Calculated properties

With r²SCAN, we obtain for rhombohedral RhCo3Ag in R3m (remark: another spin order may be lower) a net moment of 6.52 μB/formula unit.
Calculations on monoclinic Be3HCl5 in C2/m with r²SCAN+rVV10 yield a net magnetic moment per formula unit of 0.00 μB.
Calculations on monoclinic Hf2TiO6 in C2/c with PBE yield a total magnetic moment of 0.00 μB/formula unit.
Calculations on trigonal V3PdSb3 in P3 with r²SCAN+rVV10 yield a magnetic moment per formula unit of 0.00 μB.
Calculations on K5Eu3Cl12 in P-62m with r²SCAN+rVV10 yield a total spin moment of 0.00 μB per formula unit.
Calculations on cubic Sc3ZnN in Pm-3m with r²SCAN yield a net magnetic moment per formula unit of 0.00 μB.
With LDA, we obtain for orthorhombic MgIrRuMnC in Pmmm (remark: not the ground state) a magnetic moment of 2.14 μB per formula unit.
Calculations on orthorhombic GdCoIr2B2 in Cmmm with r²SCAN (remark: the magnetic order is undecided) yield a magnetic moment of 0.00 μB/formula unit.
With r²SCAN+rVV10, we obtain for orthorhombic CsTaS4 in Cmcm a magnetic moment of 0.00 μB per formula unit.
Calculations on rhombohedral Rb2Cu3O4 in R-3m with r²SCAN (remark: the magnetic order is undecided) yield a magnetic moment of 3.00 μB/formula unit.
With r²SCAN, we obtain for tetragonal BeB2S4 in I-42m a magnetic moment of 0.00 μB/formula unit.
Calculations on GdGaO3 in C2/m with vdW-DF-cx+U (remark: another spin order may be lower) yield a net magnetic moment per formula unit of 7.0 μB.
Calculations on samarium cobaltite perovskite with r²SCAN (remark: 4f moments left out) yield a net moment of 0.00 μB/formula unit.
Calculations on monoclinic KSc3Ta2W2O16 in P2/c with r²SCAN yield a magnetic moment of 0.00 μB/formula unit.
With PBE+U, we obtain for Sr5Mn5O14 in P-3m1 (remark: another spin order may be lower) a magnetic moment per formula unit of 16.99 μB.
With HSE06, we obtain for orthorhombic potassium metaphosphate (KPO3) in Pnma a magnetic moment of 0.00 μB per formula unit.
Calculations on rhombohedral La2CdGeO6 in R-3 with r²SCAN yield a magnetic moment of 0.00 μB per formula unit.
Calculations on CuWO3F2 in P21/m with BEEF-vdW (remark: other calculations of this phase find no net moment) yield a magnetic moment of 1.00 μB/formula unit.
With r²SCAN+rVV10, we obtain for monoclinic Co2ZrSe3 in P2_1/m a magnetic moment per formula unit of 2.32 μB.
With r²SCAN, we obtain for LiAlSi2As4 in P-42c a magnetic moment of 0.00 μB per formula unit.
Calculations on tetragonal europium diselenide (EuSe2) in I4/mcm with B3LYP yield a total magnetic moment of 7.00 μB/formula unit.
With PBEsol, we obtain for MgPdPt3In3 in R-3m a total magnetic moment of 0.00 μB/formula unit.
Calculations on hexagonal Ba3FeN3 in P6_3/m with LDA yield a magnetic moment per formula unit of 0.00 μB.
With r²SCAN+U, we obtain for orthorhombic sodium cuprate(III) (NaCuO2) in Cmcm a total magnetic moment of 0.00 μB per formula unit.